Calculated properties

crystal  space group  functional  worst-axis resistivity scaling figure of merit ρ_0 × λ [×10⁻¹⁶ Ω m²]
Al2 C1 N1 Ti4  P3̄m1  r²SCAN  22.7
Al2 Ca1 Zn4  I4/mmm  r²SCAN  10.9
In1 Sn1 Y1  P3m1  r²SCAN  110
C2 Cr3 Ga2 V1  P3m1  r²SCAN  95.2
Ag1 Ga6 Sr1  P4/mmm  r²SCAN  33.1
Al1 Ba2 Pt2  C2/c  r²SCAN  64.8
Ga7 La2 Pd1  P4mm  r²SCAN  57.8
Hf6 Se2 Zn1  P6̄2m  r²SCAN  30.8